Computed values

| Formula | Symmetry | Functional | Remark | Result |
|---|---|---|---|---|
| PdTe2 | P-3m1 | PBE+D3(BJ) | - | conventional cell volume (3 atoms) 71.48 Å³ |
| TlYbZnCl7 | Cm | r²SCAN | - | conventional cell volume 601.6 Å³; number of atoms in the cell 20 |
| Os3Al | Fm-3m | GGA-PBEsol | - | conventional cell volume (Z = 4) 223.6 Å³ |
| CaH2PbO2Br2 | Cm | r²SCAN | - | conventional cell volume 293.8 Å³; number of atoms in the cell 16 |
| HoCu4Cd | F-43m | r²SCAN | - | conventional cell volume (Z = 4) 361.4 Å³ |
| AgCuIn2S4 | I-42m | r²SCAN | - | conventional cell volume 364.1 Å³; number of formula units Z 2 |
| VFePt2 | P4/mmm | GGA-PBEsol | doubtful | conventional cell volume (4 atoms) 54.10 Å³ |
| Sc2RhPuO8 | Cmmm | r2SCAN+U | - | conventional cell volume (24 atoms) 292.8 Å³ |
| NiB | P6_3/mmc | PET-OMat-S (machine-learned potential) | - | conventional cell volume 34.10 Å³; number of formula units Z 2; volume per atom 8.524 Å³ |
| CsCl-type SiRu | - | AM05 | - | conventional cell volume (Z = 1) 24.66 Å³; volume per atom 12.33 Å³ |
| Zr4InB2Se | P-6m2 | GGA-PBEsol | - | conventional cell volume 145.0 Å³; number of formula units Z 1 |
| In5GaN6 | P-4m2 | r²SCAN | - | conventional cell volume (Z = 1) 178.6 Å³; volume per atom 14.88 Å³ |
| In3AlSb2As2 | R3m | GGA-PBEsol | - | conventional cell volume (hexagonal axes) 717.0 Å³; number of formula units Z 3; volume per atom 29.87 Å³ |
| BAl2N3 | P3m1 | WC | - | conventional cell volume 54.22 Å³; number of formula units Z 1; volume per atom 9.036 Å³ |
| Mo7Ge | Pm-3 | rVV10 | - | conventional cell volume 128.9 Å³; number of atoms in the cell 8 |
| WNbS3Te | P3m1 | PBE+D3(BJ) | - | conventional cell volume (6 atoms) 116.4 Å³ |